Simulation summary

| Formula | Space group | System | Method | Remark | Result |
|---|---|---|---|---|---|
| Ti-Ru-Rh-Al compound TiRu2RhAl2 | Cmmm | -1.2% uniaxial strain along [010] | AM05 | - | density of states N(E) averaged over approximately EF ± 0.2 eV 0.428 states/eV per atom |
| ordered Mg0.2Cd0.2Hg0.6S | R3m | -4.5% biaxial strain in the (10-10) plane | DFT-r2SCAN | - | unit-cell edge length a 4.272 Å; c 48.36 Å; D_calc 6.176 g/cm^3; average distance from each atom to its closest neighbor 2.485 Å; shortest center-to-vertex distance in the Mg coordination polyhedron 2.413 Å; maximum first-shell Mg–neighbour separation r_max 2.495 Å |
| TiWN3 | R3m | - | DFT-r2SCAN | - | D_calc 9.18 g/cm^3; energy of cohesion 6.38 eV/atom; D(EF) 0.05 per eV per atom |
| amorphous Ni63Ti21P16 | - | - | DFT-r2SCAN | a learned potential made the glass; this method failed its lab check | combined electronic and vibrational thermal conductivity at 100 K 1.88 W/m·K; combined electronic and vibrational thermal conductivity at 150 K 2.67 W/m·K; combined electronic and vibrational thermal conductivity at 200 K 3.39 W/m·K; combined electronic and vibrational thermal conductivity at 250 K 4.07 W/m·K; combined electronic and vibrational thermal conductivity at 400 K 6.05 W/m·K; combined electronic and vibrational thermal conductivity at 500 K 7.37 W/m·K |
| copper(I) dicyanamide (CuC2N3) | Cmcm | +1.2% shear strain between [001] and [100] | rev-vdW-DF2 | - | median optical transition energy E_med 5.020 eV; E_strained − E_unstrained 0.001 meV/atom; σ_shear 0.003 GPa |
| Y3BiO7 | P-1 | Mg on Y's site, site 2i at 0.46 0.99 0.25 | r2SCAN with HSE06 band edges | - | E(−1/0) - E_VBM 1.02 eV; E_CBM - E(−1/0) 2.03 eV |
| Mn2ZrF8 | I-4 | - | r2SCAN+U | - | largest on-site spin moment (sphere-integrated) 4.22 Bohr magnetons; relative energy of the lowest-lying non-altermagnetic spin structure (lowest altermagnet taken as zero) -0.2 meV per magnetic atom |
| Sc4Sb2PTe | P4/mmm | - | DFT (LDA) | - | density of states N(E) averaged over approximately EF ± 0.2 eV 0.296 states/eV per atom |
| DyCuSi (dysprosium copper silicide) | P63/mmc | - | DFT-r2SCAN | - | resistivity–mean free path product along the worst axis 46.2 ×10⁻¹⁶ Ω m² |
| cerium nickel borocarbide (CeNi2B2C) | I4/mmm | - | DFT-r2SCAN | - | Ce magnetic moment 0.48 Bohr magnetons; Ni magnetic moment -0.05 Bohr magnetons |
| Zr-Nb-Mo compound ZrNbMo | P3m1 | - | DFT-PBEsol | - | intrinsic resistivity at 300 K 24.8 μΩ-cm |
| Ba2EuAlO5 (barium europium aluminum oxide) | P21 | - | DFT-r2SCAN | - | E_above_hull 0.0 meV/atom; energy of cohesion 5.80 eV/atom; D_calc 6.03 g/cm^3 |